1. V8Au (I4/mmm), Au 4f core level, reference: gold, in space group 225: DFT (r2SCAN) XPS binding energy referenced to E_F 85.20 eV, XPS chemical shift 1.20 eV, core-level shift excluding final-state screening 1.51 eV, screening contribution to ΔE_B -0.31 eV
2. YAuSi (P63/mmc), Si(2p3/2) photoemission peak: hybrid DFT (HSE06) XPS binding energy referenced to E_F 98.87 eV
3. V3Te4 (C2/m), V 2p core level, reference: vanadium, in space group 229: DFT (r2SCAN) XPS binding energy referenced to E_F 511.61 eV, XPS chemical shift -0.49 eV, core-level shift excluding final-state screening -0.16 eV, screening contribution to ΔE_B -0.33 eV